DFT results

At the r2SCAN level, hexagonal Zn5Sm [P6/mmm, No. 191] shows a temperature coefficient of resistivity at 300 K of 0.35 % per K, a ρ(77 K) of 4.5 μΩ·cm, a ρ_wire (8 nm, 300 K, best of three axes) of 26 μΩ·cm, a current-weighted electron mean free path at 300 K of 7.5 nm, a Drude lifetime τ_D at T = 300 K of 9.2 fs and a κ_e (Wiedemann–Franz, 300 K) of 32 W/(m·K).

According to r2SCAN, tetragonal CuYSb2 [P4/nmm, No. 129] has a temperature coefficient of resistivity at 300 K of 0.35 % per K, a ρ(77 K) of 3.9 μΩ·cm, a ρ_wire (8 nm, 300 K, best of three axes) of 35 μΩ·cm, a current-weighted electron mean free path at 300 K of 9.6 nm, a Drude lifetime τ_D at T = 300 K of 9.1 fs and a κ_e (Wiedemann–Franz, 300 K) of 36 W/(m·K).

According to r2SCAN, cubic Ti3ZrN4 [Pm-3m, No. 221] has a temperature coefficient of resistivity at 300 K of 0.41 % per K, a ρ(77 K) of 2.3 μΩ·cm, a ρ_wire (8 nm, 300 K, best of three axes) of 27 μΩ·cm, a current-weighted electron mean free path at 300 K of 2.9 nm, a Drude lifetime τ_D at T = 300 K of 3.8 fs and a κ_e (Wiedemann–Franz, 300 K) of 33 W/(m·K).

At the PBEsol + spin-orbit coupling level, tetragonal Pt5Pd2Zr [I4/mmm, No. 139] shows a temperature coefficient of resistivity at 300 K of 0.35 % per K, a ρ(77 K) of 6.8 μΩ·cm, a ρ_wire (8 nm, 300 K, best of three axes) of 46 μΩ·cm, a current-weighted electron mean free path at 300 K of 5.0 nm, a Drude lifetime τ_D at T = 300 K of 13 fs and a κ_e (Wiedemann–Franz, 300 K) of 19 W/(m·K).

According to r2SCAN, full-Heusler AlAu2Sc has a temperature coefficient of resistivity at 300 K of 0.34 % per K, a ρ(77 K) of 9.3 μΩ·cm, a ρ_wire (8 nm, 300 K, best of three axes) of 49 μΩ·cm, a current-weighted electron mean free path at 300 K of 2.9 nm, a Drude lifetime τ_D at T = 300 K of 3.1 fs and a κ_e (Wiedemann–Franz, 300 K) of 18 W/(m·K).

According to r2SCAN, Zr4InSnC2 [P-6m2] has a temperature coefficient of resistivity at 300 K of 0.39 % per K, a ρ(77 K) of 2.9 μΩ·cm, a ρ_wire (8 nm, 300 K, best of three axes) of 28 μΩ·cm, a current-weighted electron mean free path at 300 K of 9.8 nm, a Drude lifetime τ_D at T = 300 K of 16 fs and a κ_e (Wiedemann–Franz, 300 K) of 35 W/(m·K).

According to r2SCAN, orthorhombic NiTiAs [Pnma, No. 62] has a temperature coefficient of resistivity at 300 K of 0.37 % per K, a ρ(77 K) of 14 μΩ·cm, a ρ_wire (8 nm, 300 K, best of three axes) of 89 μΩ·cm, a current-weighted electron mean free path at 300 K of 2.3 nm, a Drude lifetime τ_D at T = 300 K of 11 fs and a κ_e (Wiedemann–Franz, 300 K) of 7.4 W/(m·K).

At the r2SCAN level, HoRhIn5 [P4/mmm] shows a temperature coefficient of resistivity at 300 K of 0.35 % per K, a ρ(77 K) of 2.8 μΩ·cm, a ρ_wire (8 nm, 300 K, best of three axes) of 28 μΩ·cm, a current-weighted electron mean free path at 300 K of 13 nm, a Drude lifetime τ_D at T = 300 K of 14 fs and a κ_e (Wiedemann–Franz, 300 K) of 51 W/(m·K).

According to PBEsol + spin-orbit coupling, trigonal Zr2HfN3 [P-3m1, No. 164] has a temperature coefficient of resistivity at 300 K of 0.43 % per K, a ρ(77 K) of 1.2 μΩ·cm, a ρ_wire (8 nm, 300 K, best of three axes) of 21 μΩ·cm, a current-weighted electron mean free path at 300 K of 6.1 nm, a Drude lifetime τ_D at T = 300 K of 5.8 fs and a κ_e (Wiedemann–Franz, 300 K) of 60 W/(m·K).

At the r2SCAN level, tetragonal Ni2CaSi2 [I4/mmm, No. 139] shows a temperature coefficient of resistivity at 300 K of 0.38 % per K, a ρ(77 K) of 1.7 μΩ·cm, a ρ_wire (8 nm, 300 K, best of three axes) of 22 μΩ·cm, a current-weighted electron mean free path at 300 K of 7.9 nm, a Drude lifetime τ_D at T = 300 K of 12 fs and a κ_e (Wiedemann–Franz, 300 K) of 56 W/(m·K).

At the PBEsol + spin-orbit coupling level, Ba2Ga7Sn [P-4m2] shows a temperature coefficient of resistivity at 300 K of 0.35 % per K, a ρ(77 K) of 3.8 μΩ·cm, a ρ_wire (8 nm, 300 K, best of three axes) of 30 μΩ·cm, a current-weighted electron mean free path at 300 K of 9.7 nm, a Drude lifetime τ_D at T = 300 K of 9.9 fs and a κ_e (Wiedemann–Franz, 300 K) of 38 W/(m·K).

According to r2SCAN, tetragonal Sn2AgZr [P4/nmm, No. 129] has a temperature coefficient of resistivity at 300 K of 0.35 % per K, a ρ(77 K) of 5.3 μΩ·cm, a ρ_wire (8 nm, 300 K, best of three axes) of 45 μΩ·cm, a current-weighted electron mean free path at 300 K of 6.3 nm, a Drude lifetime τ_D at T = 300 K of 9.7 fs and a κ_e (Wiedemann–Franz, 300 K) of 24 W/(m·K).

At the r2SCAN level, hexagonal Ag5Sr [P6/mmm, No. 191] shows a temperature coefficient of resistivity at 300 K of 0.34 % per K, a ρ(77 K) of 1.7 μΩ·cm, a ρ_wire (8 nm, 300 K, best of three axes) of 12 μΩ·cm, a current-weighted electron mean free path at 300 K of 15 nm, a Drude lifetime τ_D at T = 300 K of 15 fs and a κ_e (Wiedemann–Franz, 300 K) of 94 W/(m·K).

At the PBEsol + spin-orbit coupling level, Hf3C2N [P-3m1] shows a temperature coefficient of resistivity at 300 K of 0.48 % per K, a ρ(77 K) of 0.89 μΩ·cm, a ρ_wire (8 nm, 300 K, best of three axes) of 26 μΩ·cm, a current-weighted electron mean free path at 300 K of 16 nm, a Drude lifetime τ_D at T = 300 K of 17 fs and a κ_e (Wiedemann–Franz, 300 K) of 73 W/(m·K).

According to r2SCAN, hexagonal BiCa [P63/mmc, No. 194] has a temperature coefficient of resistivity at 300 K of 0.34 % per K, a ρ(77 K) of 8.4 μΩ·cm, a ρ_wire (8 nm, 300 K, best of three axes) of 18 μΩ·cm, a current-weighted electron mean free path at 300 K of 7.8 nm, a Drude lifetime τ_D at T = 300 K of 5.7 fs and a κ_e (Wiedemann–Franz, 300 K) of 19 W/(m·K).

According to r2SCAN, tetragonal Ni4Y3B4C3 [I4/mmm, No. 139] has a temperature coefficient of resistivity at 300 K of 0.45 % per K, a ρ(77 K) of 3.0 μΩ·cm, a ρ_wire (8 nm, 300 K, best of three axes) of 44 μΩ·cm, a current-weighted electron mean free path at 300 K of 7.0 nm, a Drude lifetime τ_D at T = 300 K of 14 fs and a κ_e (Wiedemann–Franz, 300 K) of 22 W/(m·K).

According to r2SCAN, orthorhombic Ni3B [Pnma, No. 62] has a temperature coefficient of resistivity at 300 K of 0.39 % per K, a ρ(77 K) of 2.1 μΩ·cm, a ρ_wire (8 nm, 300 K, best of three axes) of 22 μΩ·cm, a current-weighted electron mean free path at 300 K of 6.6 nm, a Drude lifetime τ_D at T = 300 K of 22 fs and a κ_e (Wiedemann–Franz, 300 K) of 43 W/(m·K).

At the r2SCAN level, monoclinic Pd2Mg3Sr2 [C2/m, No. 12] shows a temperature coefficient of resistivity at 300 K of 0.35 % per K, a ρ(77 K) of 3.1 μΩ·cm, a ρ_wire (8 nm, 300 K, best of three axes) of 31 μΩ·cm, a current-weighted electron mean free path at 300 K of 11 nm, a Drude lifetime τ_D at T = 300 K of 16 fs and a κ_e (Wiedemann–Franz, 300 K) of 43 W/(m·K).